DFT results

Crystal	Symmetry	Functional	Result	experiment
Pd2PtSn4	R-3m, #166	DFT-r2SCAN	shear modulus 35.3 GPa; Young's modulus 95.6 GPa; Poisson ratio 0.35; density 9.88 g/cm³; hydrostatic bulk modulus 109 GPa; universal anisotropy index 0.57	-
rock salt holmium monoselenide	-	DFT-r2SCAN	shear modulus 35.7 GPa; Young's modulus 94.7 GPa; Poisson ratio 0.33; density 8.74 g/cm³; hydrostatic bulk modulus 90.7 GPa; universal anisotropy index 5.9	-
hafnium diphosphide (HfP2)	Pnma, #62	DFT-r2SCAN	shear modulus 94 GPa; Young's modulus 229 GPa	-
Sc3Mg2Zr3	Immm, #71	DFT-r2SCAN	shear modulus 35.0 GPa; Young's modulus 88.6 GPa; Poisson ratio 0.27; density 4.04 g/cm³; hydrostatic bulk modulus 62.8 GPa; universal anisotropy index 1.2	-
Na6OsO6	R-3, #148	DFT-r2SCAN	shear modulus 35.4 GPa; Young's modulus 85.9 GPa; Poisson ratio 0.21; density 4.26 g/cm³; hydrostatic bulk modulus 45.9 GPa; universal anisotropy index 1.5	-
Sm-type Y	R-3m	DFT-r2SCAN	shear modulus 27.6 GPa; Young's modulus 67.6 GPa; Poisson ratio 0.23; density 4.41 g/cm³; hydrostatic bulk modulus 41.1 GPa; universal anisotropy index 0.24	Y (P63/mmc): shear modulus = 25 GPa (polycrystal, 298 K), Poisson's ratio = 0.243 (298 K); Y (hcp, P63/mmc): Young's modulus = 64.8 GPa, density = 4.457 g/cm³ (298 K), bulk modulus = 41 GPa
realgar (tetraarsenic tetrasulfide)	-	r2SCAN+rVV10	shear modulus 8 GPa; Young's modulus 20 GPa	-
Cd2Zn5I12	P21/m, #11	r2SCAN+rVV10	shear modulus 8 GPa; Young's modulus 21 GPa	-